Computed values

Ni4Rh3Zn (I4/mmm) by DFT (r2SCAN) => optical reflectivity R at 450 nm 67 %, optical reflectivity R at 550 nm 71 %, optical reflectivity R at 633 nm 73 %, optical reflectivity R at 650 nm 73 %